DFT results

A Pb dopant on a Sb site in GaY8Sb3Te4 (R-3m) (1 in 6) was studied in optB88-vdW, where its density of electronic states g(E) within roughly 0.4 eV on either side of the Fermi level equals 0.309 states/eV per atom.
Within r2SCAN+SOC, Co7Mn2Y3 (R-3m) is found to have a spin-only saturation magnetization μ₀M_s of 0.98 T.
Pu2CdKBr8 (P2/m) was studied in r2SCAN+rVV10, where its average volume per atom equals 34.2 A^3/atom.
Within DFT-r2SCAN, PtPd2LaP (P4/nmm) is found to have a CIE 1976 lightness of 73, a CIELAB a* of -1, a CIE b* of -5 and a metric chroma C*ab of 5.
Within DFT-r2SCAN, the (100) face of Co6FeMn (P4/mmm) is found to have a surface energy per unit area of 2.33 J/m².
Pmc21 AlInN2(100) [wurtzite (11-20)] on Pn-3m Cu2O(111) was studied in r2SCAN+rVV10 with HSE06 band edges, where its VBM of the film relative to the substrate equals -0.59 eV and its CBM of the film relative to the substrate equals -0.02 eV.
Within DFT-r2SCAN, a neutral Cu vacancy defect in MgCuF5 (C2/c) (Cu-rich) is found to have an energy of formation of 8.85 eV.
Zn8Pt2Pd (Immm) was studied in DFT-r2SCAN, where its ε1 at 633 nm equals -16 and its imaginary part of the dielectric function at 633 nm equals 15.
Within r2SCAN+D3(BJ)+SOC, the (110) surface of SrAsH (P21/m) (12.6 Å film) is found to have a VBM depth below vacuum of 3.73 eV.
Cr2GaC (chromium gallium carbide) (P6_3/mmc) was studied in DFT-r2SCAN, where its pressure coefficient of the highest-frequency mode equals 4.5 cm-1/GPa, its mode Grüneisen parameter of the highest-frequency phonon equals 0.93, its lowest Grüneisen parameter among modes from 50 cm-1 upward equals 0.57 and its B0 equals 147 GPa. When it is measured, the bulk modulus is 188 GPa (MAX phase).
Within DFT-r2SCAN, Ba4GaBi (C2/c) is found to have a DOS at EF with SOC of 0.41 per eV per atom.
Ta2S5 (Cmmm) was studied in DFT-PBEsol, where its lowest q = 0 optical phonon frequency ν_opt (minus sign if imaginary) equals -106.0 1/cm.